DFT results

crystal, space group, system, theory, result
WTa₃BC₃, Cmcm, "wavelength: 633, thickness: 10", r²SCAN+rVV10, share of sunlight that a flat surface absorbs 40 %; share of daylight that a film 10 nm thick passes 37 %; width of the hyperbolic range of photon energy 0.13 eV
TiHfCF₂, P3m1, -, r²SCAN+rVV10, share of sunlight that a flat surface absorbs 45 %; plasmonic quality −ε1/ε2 at 633 nm 0.00; reflectance at 633 nm 59 %; contrast of the reflectance between polarisations at 633 nm 40 points
GaAu₃Ba, P4/nmm, -, r2SCAN, share of sunlight that a flat surface absorbs 41 %; plasmonic quality −ε1/ε2 at 250 nm 0.03; reflectance at 250 nm 33 %; transmittance of daylight through a film 10 nm thick 33 %; contrast of the reflectance between polarisations at 250 nm 4 points; ratio of the second-greatest to the greatest of the three principal plasma energies 0.68
NiBaN, P4₂/mmc, -, r²SCAN+rVV10, share of sunlight that a flat surface absorbs 57 %; plasmonic quality −ε1/ε2 at 633 nm 0.00; reflectance at 633 nm 30 %
Ta₃Tl₂S₆, R32, -, r²SCAN+rVV10, share of sunlight that a flat surface absorbs 67 %; plasmonic quality −ε1/ε2 at 633 nm 0.00; reflectance at 633 nm 26 %
FeMoP₂, P6₃/mmc, -, r2SCAN, share of sunlight that a flat surface absorbs 51 %; plasmonic quality −ε1/ε2 at 532 nm 0.00; reflectance at 532 nm 43 %; transmittance of daylight through a film 10 nm thick 27 %
ThPSe, P4/nmm, -, r²SCAN+rVV10, share of sunlight that a flat surface absorbs 54 %; plasmonic quality −ε1/ε2 at 1064 nm 2.51; reflectance at 1064 nm 71 %; transmittance of daylight through a film 10 nm thick 63 %; contrast of the reflectance between polarisations at 1064 nm 60 points; ratio of the second-greatest to the greatest of the three principal plasma energies 1
AlZn₃Li₂, P6₃/mmc, -, r2SCAN, share of sunlight that a flat surface absorbs 31 %; plasmonic quality −ε1/ε2 at 300 nm 1.54; reflectance at 300 nm 70 %; transmittance of daylight through a film 10 nm thick 13 %; contrast of the reflectance between polarisations at 300 nm 5 points
In₇Sr, P4/mmm, -, r2SCAN, share of sunlight that a flat surface absorbs 15 %; plasmonic quality −ε1/ε2 at 532 nm 1.90; reflectance at 532 nm 84 %; transmittance of daylight through a film 10 nm thick 17 %; contrast of the reflectance between polarisations at 532 nm 2 points
CaPd5, P6/mmm, -, r2SCAN, share of sunlight that a flat surface absorbs 33 %; plasmonic quality −ε1/ε2 at 800 nm 0.69; reflectance at 800 nm 72 %; transmittance of daylight through a film 10 nm thick 27 %; contrast of the reflectance between polarisations at 800 nm 6 points; ratio of the second-greatest to the greatest of the three principal plasma energies 0.81
RbLi4Sb4, Immm, -, r²SCAN+rVV10, share of sunlight that a flat surface absorbs 44 %; plasmonic quality −ε1/ε2 at 555 nm 2.41; reflectance at 555 nm 40 %; contrast of the reflectance between polarisations at 555 nm 84 points
LiCuAl, Imma, -, r2SCAN, share of sunlight that a flat surface absorbs 30 %; plasmonic quality −ε1/ε2 at 250 nm 0.84; reflectance at 250 nm 52 %; transmittance of daylight through a film 10 nm thick 24 %
BePtSi, Pnma, -, r2SCAN, share of sunlight that a flat surface absorbs 48 %; plasmonic quality −ε1/ε2 at 532 nm 0.00; reflectance at 532 nm 42 %; transmittance of daylight through a film 10 nm thick 34 %; contrast of the reflectance between polarisations at 532 nm 15 points
AgBaNa, P6̄m2, -, r2SCAN, share of sunlight that a flat surface absorbs 35 %; plasmonic quality −ε1/ε2 at 633 nm 1.62; reflectance at 633 nm 73 %; share of daylight that a film 10 nm thick passes 63 %
In₃Li₂, R3̄m, -, r2SCAN, share of sunlight that a flat surface absorbs 25 %; plasmonic quality −ε1/ε2 at 532 nm 1.13; reflectance at 532 nm 77 %; transmittance of daylight through a film 10 nm thick 14 %; contrast of the reflectance between polarisations at 532 nm 6 points; ratio of the second-greatest to the greatest of the three principal plasma energies 1
Bi₂InTe, R3̄m, -, r²SCAN+rVV10, share of sunlight that a flat surface absorbs 10 %; plasmonic quality −ε1/ε2 at 532 nm 3.00; reflectance at 532 nm 87 %; transmittance of daylight through a film 10 nm thick 26 %